compound & space group & functional & result \\
\hline
Ta$_2$Al & I4/mcm & r2SCAN+SOC & unit cell volume (Z = 4) 204.8 Å³ \\
NbMo$_3$Se$_8$ & Pmm2 & r2SCAN+D3(BJ) & cell volume (12 atoms) 249.1 Å³; volume per atom 20.76 Å³ \\
BaSrThO$_4$ & Pmc2$_1$ & r2SCAN meta-GGA & volume of the conventional unit cell 254.8 Å³; number of atoms in the cell 14 \\
HgBi$_2$ & P$\bar{3}$m1 & DFT (PBEsol) & unit cell volume 92.40 Å³; number of formula units Z 1 \\